Simulation summary

CrFeSb (F-43m) was studied in DFT (r2SCAN), where its size of the spin moment per chromium atom with spin-orbit interaction included equals 3.41 μ_B, its size of the spin moment per iron atom with spin-orbit interaction included equals 2.59 μ_B and its total spin magnetic moment with spin-orbit coupling equals 1.08 μB per formula unit.

Within DFT (r2SCAN), LaMgAg (P-62m) is found to have a C_abs/V of a small sphere in water (400–700 nm) of 26 μm²/μm³ and a C_abs/V of a small sphere in water (700–1350 nm) of 5.1 μm²/μm³.